{"formula": "orthorhombic BaNb2Te4", "sg": "No. 57", "case": "temperature: 600, bands: hse06, carriers: holes, doping: 19", "xc": "strained cells' levels (r2SCAN, without spin-orbit coupling)", "hole deformation potential Ξh [eV]": 1.5}
{"formula": "trigonal AgScSe2", "sg": "No. 164", "xc": "strained cells' levels (r2SCAN, without spin-orbit coupling)", "hole deformation potential Ξh [eV]": 2.2}